r2SCAN+rVV10 run on MgHg4Te5 [I-4m2], interstitial B finished: relaxation volume Ω_rel of an interstitial boron atom = 5.7 Å^3, change in total magnetic moment of the cell on adding one B atom = 0.00 μ_B